Crystal; Symmetry; Method; Computed least direct gap by G0W0 with spin-orbit coupling [eV]; Computed excess of the least direct gap over the band gap by G0W0 with spin-orbit coupling [eV]
Hf2(CN2)N2; P-3m1; G0W0@r2SCAN (with r2SCAN's spin-orbit coupling added); 4.02; 0.29
monoclinic PbGe3Se4; #6; G0W0@r2SCAN (with r2SCAN's spin-orbit coupling added); 1.45; 0.43
cubic thallium tantalum selenide (Tl3TaSe4); #217; G0W0@r2SCAN (with r2SCAN's spin-orbit coupling added); 2.76; 0.00
tetragonal CdZn4S5; #82; G0W0@r2SCAN (with r2SCAN's spin-orbit coupling added); 3.32; 0.00